First-principles data

Task: estimate the HSE06+D3(BJ) result for Zn2TeS (P1).
Answer: conventional cell volume 280.4 Å³ and number of atoms in the cell 12

Q: What does DFT (r2SCAN) give for MnAu4 (I4/m, No. 87)?
A: The cell volume V is 170.5 Å³, the number of atoms in the cell is 10 and the volume per atom is 17.05 Å³.

Q: What does MACE-MPA-0 (machine-learned potential) give for HgPb3S3Se (R3m, No. 160)?
A: The unit-cell volume (hexagonal axes, 24 atoms) is 631.3 Å³.

Q: What does DFT (r2SCAN) give for Zr4MoIr3 (I4/mmm, No. 139)?
A: The cell volume V (Z = 2) is 285.8 Å³.